DFT results

SevenNet-l3i5 (machine-learned potential) run on BeMg3O4 (P3m1) finished: volume of the conventional unit cell = 87.93 Å³, number of atoms in the cell = 8
PET-MAD-S 1.6 (machine-learned potential) run on ordered Hf₀.₇₅Ti₀.₂₅O₂ (I4̄2m, No. 121) finished: volume of the conventional unit cell = 261.3 Å³, number of atoms in the cell = 24, volume per atom = 10.89 Å³
DFT (r2SCAN) run on beta-beryllium oxide finished: volume of the conventional unit cell (8 atoms) = 56.88 Å³
DFT (r2SCAN) run on CuSrSCl (P4/nmm, No. 129) finished: volume of the conventional unit cell = 168.5 Å³, number of formula units Z = 2, volume per atom = 21.07 Å³
PET-OMat-S (machine-learned potential) run on Al₂Ga₂N₃P (Cmm2, No. 35) finished: volume of the conventional unit cell = 213.1 Å³, number of atoms in the cell = 16
HSE06+D3(BJ) run on Zr₃S₃SeTe₂ (P31m, No. 157) finished: volume of the conventional unit cell (9 atoms) = 218.0 Å³
r²SCAN+rVV10 run on ordered Ir₂Si₀.₅Ge₀.₅ (Pmn2₁, No. 31) finished: volume of the conventional unit cell = 164.8 Å³, number of atoms in the cell = 12
PET-OMat-S (machine-learned potential) run on PtHfZr (P4/nmm, No. 129) finished: volume of the conventional unit cell (Z = 2) = 118.6 Å³, volume per atom = 19.77 Å³
r²SCAN+rVV10 run on BiBa₂As₂ (Cmmm, No. 65) finished: volume of the conventional unit cell = 318.9 Å³, number of formula units Z = 2
DFT (PBE) run on rock salt magnesium sulfide finished: volume of the conventional unit cell (8 atoms) = 142.5 Å³
DFT (PBEsol) run on Pd3S (Cmcm) finished: volume of the conventional unit cell = 242.4 Å³, number of formula units Z = 4, volume per atom = 15.15 Å³
SevenNet-0 (machine-learned potential) run on SnO₂ (tin dioxide) (Fd3̄m, No. 227) finished: volume of the conventional unit cell = 741.3 Å³, number of atoms in the cell = 48, volume per atom = 15.44 Å³
DFT (r2SCAN) run on ZnRhRuTi (P4mm, No. 99) finished: volume of the conventional unit cell = 55.56 Å³, number of atoms in the cell = 4
DFT (r2SCAN) run on PbNa₄F₆ (Cmcm, No. 63) finished: volume of the conventional unit cell = 592.7 Å³, number of formula units Z = 4, volume per atom = 13.47 Å³
PET-MAD-S 1.6+D3(BJ) (machine-learned potential) run on TlGaSeTe (R3m) finished: volume of the conventional unit cell (hexagonal axes) = 362.7 Å³, number of atoms in the cell = 12
WC run on ScNaF4 (P4/mmm) finished: volume of the conventional unit cell = 69.29 Å³, number of formula units Z = 1
DFT (PBE) run on ordered LuGa₀.₅Al₀.₅O₃ (R3, No. 146) finished: volume of the conventional unit cell (hexagonal axes, 30 atoms) = 340.1 Å³
DFT (r2SCAN) run on ZrAl₂PbO₆ (R32, No. 155) finished: volume of the conventional unit cell (hexagonal axes) = 314.0 Å³, number of formula units Z = 3, volume per atom = 10.47 Å³
r²SCAN+rVV10 run on Sn₂TiS₃Se₃ (Cm, No. 8) finished: volume of the conventional unit cell (18 atoms) = 426.8 Å³, volume per atom = 23.71 Å³
DFT (r2SCAN) run on ordered Al₀.₇₅Ga₀.₂₅N (P4̄3m, No. 215) finished: volume of the conventional unit cell (8 atoms) = 85.23 Å³
MACE-MPA-0 (machine-learned potential) run on Mg4ZnS5 (C2/m) finished: volume of the conventional unit cell = 350.1 Å³, number of formula units Z = 2
rev-vdW-DF2 run on GaBr₂ (gallium dibromide) (P3̄m1, No. 164) finished: volume of the conventional unit cell (3 atoms) = 80.92 Å³, volume per atom = 26.97 Å³
r²SCAN+rVV10 run on LiAgTe (F-43m) finished: volume of the conventional unit cell (Z = 4) = 284.0 Å³
r²SCAN+rVV10 run on Li₃FeF₆ (lithium hexafluoroferrate) (R3̄, No. 148) finished: volume of the conventional unit cell (hexagonal axes, Z = 6) = 610.8 Å³